Calculated properties

Q: What does r2SCAN give for LaMgPt2Ge2 (lanthanum magnesium platinum germanide) (P-3m1)?
A: The bulk modulus B is 116 GPa.

Q: What does r2SCAN+rVV10 give for In2SbSe (P4/mmm)?
A: The bulk modulus B is 62 GPa.

Q: What does PBEsol give for BaAuGa2 intermetallic (Cmcm)?
A: The bulk modulus B is 53 GPa.

Q: What does r2SCAN give for BaAs8 (barium arsenide) (P-1)?
A: The bulk modulus B is 31 GPa.